{"compound": "Mg2Pt6B", "space_group": "No. 225", "method": "r2SCAN meta-GGA", "λep": 0.224, "electron mean free path λ (300 K) [nm]": 8.997}
{"compound": "Rh2Si on diamond(110)", "method": "r2SCAN meta-GGA", "specific interface energy γi [J/m2]": 4.34}
{"compound": "Ba2AgIn2", "space_group": "No. 12", "method": "r2SCAN meta-GGA", "DOS(EF) [per eV per atom]": 0.78}
{"compound": "Y5Nb2O12", "space_group": "C2/m", "method": "r2SCAN meta-GGA", "B/G ratio": 2.22, "longitudinal elastic wave velocity (vl) [km/s]": 6.95, "transverse wave speed cT [km/s]": 3.68, "Debye velocity [km/s]": 4.12, "ΘD [K]": 516, "minimum lattice thermal conductivity κ_min [W/m·K]": 1.4}